Computed values

Mn2FeAl in Pmmm / r2SCAN meta-GGA / electron occupation of the 3d subshell per manganese atom: 5.7 / EF-referenced center of mass of the occupied Mn 3d partial DOS: -2.61 eV / electron occupation of the 3d subshell per iron atom: 6.8 / EF-referenced center of mass of the occupied Fe 3d partial DOS: -2.43 eV / electron occupation of the 3p subshell per aluminum atom: 2.7 / EF-referenced center of mass of the occupied Al 3p partial DOS: -3.49 eV
Sr4CrMoO8 in C2/m / r²SCAN+U / electron occupation of the 3d subshell per chromium atom: 4.1 / occupied Cr 3d band center relative to the valence band maximum: -2.75 eV / electron occupation of the 4d subshell per molybdenum atom: 3.6 / occupied Mo 4d band center relative to the valence band maximum: -5.03 eV / electron occupation of the 2p subshell per oxygen atom: 5.1 / occupied O 2p band center relative to the valence band maximum: -3.32 eV